## Ba$_2$S$_3$ (space group I4$_1$md, tetragonal)
r²SCAN+rVV10 results
electron DOS mass: 4.28 mₑ
m*$_{DOS}$,h: 4.36 mₑ
smallest splitting between the lowest and next conduction bands near the conduction band minimum: 0.00 eV
smallest principal value of the conduction-band effective mass tensor: 0.53 mₑ
effective electron mass m$_n$* in the direction of largest mass: 25.12 mₑ
energy of the lowest opposite-spin conduction state above the conduction band minimum: 0.00 eV